Calculated properties

In2MoO6 (space group P42/mnm) was studied in AFQMC on the volume (with the RPA's size correction), where its B<sub>0</sub> (AFQMC) equals 183 GPa, its V<sub>0</sub> (AFQMC) equals 12.23 A^3/atom and its AFQMC volume correction equals -0.6 %. MgPd3Ag (space group C2/c) was studied in r²SCAN (remark: metallic, and in good metals electrons carry most of the heat), where its bulk-to-shear modulus ratio equals 3.03, its longitudinal wave speed c<sub>L</sub> equals 4.49 km/s, its S-wave velocity V<sub>S</sub> equals 2.15 km/s, its mean sound speed equals 2.42 km/s, its Debye characteristic temperature equals 288 K and its minimum phonon thermal conductivity equals 0.78 W m-1 K-1. orthorhombic BaCaMgTe<sub>3</sub> (space group Cmcm) was studied in r²SCAN+rVV10, where its calculated smallest valence-to-conduction band separation at the same k-point equals 1.95 eV and its calculated band gap in the presence of spin-orbit coupling equals 1.61 eV. Within r²SCAN, monoclinic Ga<sub>2</sub>Mg<sub>7</sub>Pd<sub>2</sub> (space group C2/m) is found to have an unscreened Drude plasma energy of 5.31 eV, a lowest of the three principal unscreened plasma energies of 4.80 eV, a lowest-energy plasmon of 12.53 eV, a negative of the ratio of the real to the imaginary part of the permittivity at 633 nm of 0.64, a solar-weighted absorptance of an optically thick sample of 28 % and a visible light transmittance of a 10 nm film of 18 %. Ba<sub>K</sub> (site 2 of 3) in rhombohedral F<sub>3</sub>K<sub>3</sub>O<sub>3</sub>W (space group R3) (1 in every 12 substituted) was studied in HSE06, where its calculated largest eigenvalue gap in the neighborhood of the Fermi level equals 5.398 eV, its calculated gap between the highest occupied and lowest unoccupied levels equals 0.167 eV, its M<sub>tot</sub> per cell equals 1 μB and its highest spin moment of any atom equals 0.247 μB. As measured, undoped F3K3O3W (monoclinic, Cm) has a band gap of 4.3 eV (298 K, minimum energy of interband transitions). Within r²SCAN+rVV10, the monoclinic C<sub>6</sub>H<sub>5</sub>O<sub>4</sub>N<sub>3</sub> (0 1 1) surface (space group P2<sub>1</sub>/c) is found to have a surface formation energy of 0.17 J/m^2. Within r²SCAN, the CdZnTe<sub>2</sub>(001)–RhSi interface is found to have a specific interface energy γ<sub>i</sub> of 1.14 J/m^2. Within r²SCAN+rVV10, Na2SrBr2Cl2 (space group C2/m) is found to have a V<sub>zz</sub> at the Cl nucleus of -3.30 ×10²¹ V/m², an electric field gradient asymmetry η at the chlorine nucleus of 0.11, a Cl quadrupolar coupling constant C<sub>Q</sub> (absolute value) of 6.53 MHz and a highest ν<sub>NQR</sub>(Cl) of 3.27 MHz. P-type conduction in rhombohedral GeP<sub>2</sub>S<sub>6</sub> (space group R3) was studied in r²SCAN with spin–orbit coupling (remark: The undoped crystal's own electrons and holes change the coefficient by 10 μV/K or more up to 10¹⁸ per cm³ at 900 K, and the second set's often at heavier doping and lower temperature too. Those values hang on the gap, and on giving electrons and holes the same relaxation time. r2SCAN usually makes a gap too narrow. HSE06 gives these bands a gap of 1.79 eV), where its (S²σ/τ)_max at T = 300 K equals 32 ×10¹⁰ W/(m K² s), its (S²σ/τ)_max at T = 600 K equals 51 ×10¹⁰ W/(m K² s) and its (S²σ/τ)_max at T = 900 K equals 56 ×10¹⁰ W/(m K² s). tetragonal AsSe<sub>4</sub>Sn<sub>5</sub> (space group I4/m) was studied in r²SCAN+rVV10, where its nearest-neighbour bond length d(Sn–As) equals 2.87 Å and its nearest-neighbour bond length d(Sn–Se) equals 2.94 Å. Within HSE06+D3(BJ), Vac<sub>Se</sub><sup>0</sup> (site 3 of 3) in trigonal Se<sub>6</sub>TiZr<sub>2</sub> (space group P-3m1) (36-atom supercell, referenced to the pure elements) (remark: doubtful: it includes the strain energy of another functional's geometry) is found to have a formation enthalpy of 4.23 eV. Within r²SCAN+U, orthorhombic AgF<sub>4</sub>Fe (space group Cmcm) is found to have a V<sub>zz</sub> at the Ag nucleus of 5.24 ×10²¹ V/m², an electric field gradient asymmetry η at the silver nucleus of 0.01, a V<sub>zz</sub> at the Fe nucleus of -5.87 ×10²¹ V/m² and an electric field gradient asymmetry η at the iron nucleus of 0.15. Within r²SCAN, YbThSi2O7 (space group C2) is found to have a formation energy of -3.39 eV per atom. Within r²SCAN, monoclinic Ir<sub>3</sub>La<sub>3</sub>Si (space group C2/m) is found to have an avg. Bader vol. (La) of 22.0 Å3, an avg. Bader vol. (Ir) of 27.7 Å3 and an avg. Bader vol. (Si) of 12.3 Å3. monoclinic Cu<sub>3</sub>Te<sub>4</sub> (space group C2/m) was studied in r²SCAN+rVV10, where its shear modulus μ equals 15.7 GPa, its E-modulus equals 40.2 GPa, its Poisson ratio equals 0.28, its calculated density equals 7.01 g/cc, its B equals 25.8 GPa and its universal anisotropy index A^U equals 1.6. Li<sub>Sr</sub> in triclinic Ga<sub>4</sub>O<sub>9</sub>Sr<sub>3</sub> (space group P-1) (lattice site 2i, frac. coords [0.06, 0.05, 0.19]) was studied in r²SCAN with HSE06 band edges, where its ZPL (e⁻ capture at q = 0) equals 2.90 eV, its Franck–Condon shift for electron capture at charge 0 equals 1.13 eV, its average phonon energy ⟨ħω⟩ for electron trapping at a defect of charge 0 equals 49 meV, its lower limit on the Huang–Rhys factor for electron capture by a center of charge 0 equals 23.1, its classical electron capture barrier for charge state 0 equals 0.69 eV and its luminescence band maximum for radiative capture of an electron by the defect with charge 0 equals 1.77 eV. B2 CoFe (space group Pm-3m) (+2.4% biaxial strain in the (110) plane, other dimensions held) was studied in HISS, where its lowest zone-center optical phonon frequency (negative if imaginary) equals 254.9 1/cm. orthorhombic AuPd<sub>3</sub>Sn (space group Cmcm) was studied in r²SCAN, where its ε<sub>2</sub>^inter(0.5 eV) equals 77, its ε<sub>2</sub>^inter(0.75 eV) equals 40, its ε<sub>2</sub>^inter(1 eV) equals 31, its ε<sub>2</sub>^inter(1.25 eV) equals 25, its ε<sub>2</sub>^inter(1.5 eV) equals 20 and its ε<sub>2</sub>^inter(2 eV) equals 14. N on O's site in ZnInGaO4 (space group Cmcm) (site 8g at 0.24 0.51 0.25) was studied in DD-RSH-CAM, where its (+1/0) thermodynamic transition level above the valence band edge equals 0.20 eV, its (+1/0) thermodynamic transition level below the conduction band edge equals 3.88 eV, its (0/−1) thermodynamic transition level above the valence band edge equals 2.36 eV and its (0/−1) thermodynamic transition level below the conduction band edge equals 1.71 eV. Within HSE06+D3, monoclinic AgAuS (space group C2/c) (remark: doubtful: the cells may differ in a second way, such as a distortion that only some of them made, so their differences needn't come from the stated change) is found to have an energy per atom referenced to the P21/m atomic arrangement of 6.574 meV atom⁻¹. Within LDA, FrRbLuInI6 (space group F-43m) is found to have a mean clamped-ion dielectric constant of 4.256, a static refractive index n(0) averaged over directions of 2.063 and an optical anisotropy Δn (n<sub>e</sub> − n<sub>o</sub>) of 0.000. Within r²SCAN, monoclinic F<sub>6</sub>K<sub>3</sub>Zn (space group P2<sub>1</sub>/c) is found to have a net magnetic moment μ of 0.10 Bohr magnetons per atom. monoclinic NbS<sub>8</sub>Ta<sub>2</sub>Ti (space group P2/m) (+1.8% shear, axes [100] and [001]) was studied in HISS, where its N(E) within ~0.4 eV of E<sub>F</sub> equals 0.362 states/eV per atom. the trigonal HfO<sub>8</sub>W<sub>2</sub> (0001) surface (space group P-3m1) (top layer O, then W) was studied in r²SCAN+rVV10, where its perpendicular relaxation of the outermost oxygen atoms away from the slab's central plane equals 0.02 Å.